Simulation summary

GeMoRu$_2$ (P4/mmm, #123) / r2SCAN / reflectance (450 nm): 56 % / reflectance (550 nm): 58 % / reflectance (633 nm): 62 % / reflectance (650 nm): 63 %
LaMgZn (P$\bar{6}$m2, #187) / r2SCAN / reflectance (450 nm): 57 % / reflectance (550 nm): 68 % / reflectance (633 nm): 66 % / reflectance (650 nm): 66 %
Al$_{12}$Mg$_{16}$Sc (I$\bar{4}$3m, #217) / r2SCAN / reflectance (450 nm): 82 % / reflectance (550 nm): 82 % / reflectance (633 nm): 82 % / reflectance (650 nm): 82 %
Cu$_4$Sc$_3$Si$_2$Sn$_2$ (Immm, #71) / r2SCAN / reflectance (450 nm): 52 % / reflectance (550 nm): 50 % / reflectance (633 nm): 51 % / reflectance (650 nm): 51 %
AlNi$_4$Si (Pmc2$_1$, #26) / r2SCAN / reflectance (450 nm): 46 % / reflectance (550 nm): 56 % / reflectance (633 nm): 60 % / reflectance (650 nm): 61 %
CIrMgNi$_2$ (P4/mmm, #123) / r2SCAN / reflectance (450 nm): 43 % / reflectance (550 nm): 49 % / reflectance (633 nm): 51 % / reflectance (650 nm): 51 %
Ag$_4$RuY$_5$ (P4/mmm, #123) / r2SCAN / reflectance (450 nm): 36 % / reflectance (550 nm): 47 % / reflectance (633 nm): 51 % / reflectance (650 nm): 51 %
AsOY (Imm2, #44) / r2SCAN / reflectance (450 nm): 43 % / reflectance (550 nm): 51 % / reflectance (633 nm): 46 % / reflectance (650 nm): 44 %
Al$_3$Cu$_2$NiSc$_2$Y (Amm2, #38) / r2SCAN / reflectance (450 nm): 52 % / reflectance (550 nm): 50 % / reflectance (633 nm): 53 % / reflectance (650 nm): 53 %
LaY2Bi3 (P-3m1) / r2SCAN+rVV10 / reflectance (450 nm): 41 % / reflectance (550 nm): 40 % / reflectance (633 nm): 40 % / reflectance (650 nm): 40 %
LaIrSb2 (Cmmm) / r2SCAN+rVV10 / reflectance (450 nm): 45 % / reflectance (550 nm): 46 % / reflectance (633 nm): 49 % / reflectance (650 nm): 49 %
GaPdRuZn (Pmmm, #47) / r2SCAN / reflectance (450 nm): 50 % / reflectance (550 nm): 49 % / reflectance (633 nm): 54 % / reflectance (650 nm): 55 %
Mo$_2$V$_6$W (Fmmm, #69) / r2SCAN / reflectance (450 nm): 54 % / reflectance (550 nm): 57 % / reflectance (633 nm): 59 % / reflectance (650 nm): 59 %
Nb$_5$Ta$_6$W (Immm, #71) / r2SCAN / reflectance (450 nm): 49 % / reflectance (550 nm): 45 % / reflectance (633 nm): 50 % / reflectance (650 nm): 52 %
RhTe$_4$Zr$_2$ (C2/m, #12) / r2SCAN+rVV10 / reflectance (450 nm): 37 % / reflectance (550 nm): 40 % / reflectance (633 nm): 47 % / reflectance (650 nm): 48 %
AuGaInLa (F$\bar{4}$3m, #216) / r2SCAN / reflectance (450 nm): 51 % / reflectance (550 nm): 67 % / reflectance (633 nm): 71 % / reflectance (650 nm): 71 %
GeNi$_5$Te$_2$ (I4/mmm, #139) / r2SCAN+rVV10 / reflectance (450 nm): 51 % / reflectance (550 nm): 62 % / reflectance (633 nm): 64 % / reflectance (650 nm): 64 %
HfZrPd6 (P63/mmc) / r2SCAN / reflectance (450 nm): 62 % / reflectance (550 nm): 60 % / reflectance (633 nm): 55 % / reflectance (650 nm): 55 %
Al$_{12}$Ba$_2$Cu$_7$ (P$\bar{6}$, #174) / r2SCAN / reflectance (450 nm): 67 % / reflectance (550 nm): 65 % / reflectance (633 nm): 64 % / reflectance (650 nm): 64 %
Al$_2$Cu$_2$Ni (C2/c, #15) / r2SCAN / reflectance (450 nm): 51 % / reflectance (550 nm): 47 % / reflectance (633 nm): 44 % / reflectance (650 nm): 45 %
Al$_2$CrIr$_2$NiTi$_2$ (P$\bar{4}$m2, #115) / r2SCAN / reflectance (450 nm): 46 % / reflectance (550 nm): 50 % / reflectance (633 nm): 51 % / reflectance (650 nm): 50 %
Au$_3$NiZn (Cmcm, #63) / r2SCAN / reflectance (450 nm): 59 % / reflectance (550 nm): 61 % / reflectance (633 nm): 60 % / reflectance (650 nm): 61 %
CaRu2Sn2B (P4/mmm) / r2SCAN / reflectance (450 nm): 41 % / reflectance (550 nm): 39 % / reflectance (633 nm): 43 % / reflectance (650 nm): 43 %
Al$_2$MnNi (P4/mmm, #123) / r2SCAN / reflectance (450 nm): 46 % / reflectance (550 nm): 43 % / reflectance (633 nm): 47 % / reflectance (650 nm): 50 %